Calculated properties

r2SCAN+U run on monoclinic calcium manganese oxide (Ca₂Mn₂O₅) in Cm finished: volume = 12.3 Å³ per atom
HSE06 hybrid DFT run on tetragonal barium gold arsenide (Ba₂Au₇As) in P4̄m2 finished: calculated fundamental gap including spin–orbit effects = 0.00 eV
DFT (PBEsol) run on ZrNbRuC in P-6m2 finished: average DOS within approximately ±0.2 eV of the Fermi level = 0.607 states/eV per atom, G_Hill = 84.77 GPa, VRH-averaged elastic modulus E = 225.6 GPa, C11 = 360.5 GPa, C12 = 137.5 GPa, C13 = 150.4 GPa
r2SCAN meta-GGA run on orthorhombic intermetallic Ba₄PtAg₃ in Pmm2 finished: incompressibility = 27 GPa
r2SCAN+rVV10 with HSE06 band edges run on sphalerite zinc telluride, N replacing Te finished: charge-state transition level (0/-1) referenced to the VBM = 0.08 eV, charge-state transition level (0/-1) under the CBM = 2.24 eV
HSE06 hybrid DFT run on Tl2ZnO2 in P3m1 finished: calculated electronic band gap = 1.05 eV
HSE06+D3 run on B3 beryllium telluride finished: calculated electronic band gap = 2.53 eV [measured: band gap = 2.8 eV (indirect)]
HSE06 hybrid DFT run on melt-quenched amorphous Al₄₀O₆₀, P replacing Al, mean value for the sites sampled (remark: this method missed its lab check; a learned potential made the glass) finished: unrelaxed charge transition level from E_VBM, +1 → +2 in the +1 geometry = 0.70 eV, E_c − E_vert(+1→+2) = 4.76 eV, unrelaxed charge transition level from E_VBM, +1 → 0 in the +1 geometry = 5.09 eV, E_c − E_vert(+1→0) = 0.37 eV, unrelaxed charge transition level from E_VBM, -1 → 0 in the -1 geometry = 2.48 eV, E_c − E_vert(-1→0) = 2.98 eV
HSE06 hybrid DFT run on half-Heusler HfRhBi finished: calculated electronic band gap = 0.75 eV
r2SCAN meta-GGA run on SrYSe2F in P4/nmm finished: shear modulus G = 21.5 GPa, modulus of elasticity in tension = 57.4 GPa, Poisson's ratio = 0.34, crystal density = 4.83 g/cm³, hydrostatic bulk modulus = 57.9 GPa, universal anisotropy index A^U = 2.4
r2SCAN meta-GGA run on orthorhombic intermetallic VGaAl in Cmmm finished: unscreened intraband plasma energy = 3.44 eV, minimum unscreened ħω_p over polarizations = 1.55 eV, lowest bulk plasmon energy = 17.03 eV, solar absorptance of an opaque sample = 45 %, visible light transmittance of a 10 nm film = 21 %, hyperbolic bandwidth = 0.13 eV
r2SCAN+rVV10 run on hexagonal calcium nitride (Ca₃N) in P6₃/mcm finished: average QTAIM atomic volume of Ca = 27.3 Å3, average QTAIM atomic volume of N = 22.7 Å3
RPA@r2SCAN run on Ti2ZnN in R-3m finished: ΔH_f = -1.02 eV per atom
rVV10 run on 2H-tungsten(IV) selenide in P6₃/mmc, (0001) biaxial strain, ε = +1.5% finished: E_strain = 5.921 meV/atom, avg. in-plane stress (+ = tension) = 2.904 GPa
r2SCAN+U run on monoclinic BaCoFeCmO₆ in Cm finished: site-projected magnetic moment of Co = -1.92 μ_B, site-projected magnetic moment of Fe = -3.57 μ_B, local magnetic moment on Cm = 6.58 μ_B
AM05 run on Pt3Ge in I4/mcm finished: average DOS within approximately ±0.4 eV of the Fermi level = 0.389 states/eV per atom
r2SCAN0 run on cubic calcium beryllium oxide (Ca₁₅BeO₁₆) in F4̄3m finished: ΔH_f = -2.67 eV per atom
HSE06 hybrid DFT run on triclinic B7 Ga24 N32 Nb1 in P1 finished: calculated electronic band gap = 1.33 eV
DFT (PBEsol) run on cubic intermetallic MnPd₂Li in Fm3̄m finished: magnetic moment per atom = 1.11 μB/atom
r2SCAN meta-GGA run on triclinic Be1 Ge2 P1 Sb3 Zn1 in P1 finished: volume = 24.6 Å³ per atom
r2SCAN meta-GGA run on CeCuSi in P63/mmc finished: Ce 5d orbital occupancy per atom = 2.2, DOS-weighted average of E − E_F over occupied Ce 5d states = -2.47 eV, Ce 4f orbital occupancy per atom = 1.1, DOS-weighted average of E − E_F over occupied Ce 4f states = -0.30 eV, Cu 3d orbital occupancy per atom = 9.7, DOS-weighted average of E − E_F over occupied Cu 3d states = -3.40 eV
HSE06 with spin–orbit coupling run on orthorhombic Bi4 O4 Se3 in Amm2 finished: undoped Seebeck coefficient at 900 K in the density-of-states scattering model = 128 μV/K
HSE06 hybrid DFT run on monoclinic Co1 La3 Ni1 O8 Sr1 in Pm finished: magnitude of the largest Co magnetic moment within atomic spheres = 1.85 μ_B, magnitude of the largest Ni magnetic moment within atomic spheres = 1.63 μ_B
r2SCAN+rVV10 run on cubic TlCl(110)/tetragonal PdS(110) junction finished: work of separation per unit area = 0.37 J m-2, smallest cross-interface atomic separation = 2.71 Å, interfacial dipole shift = -0.58 eV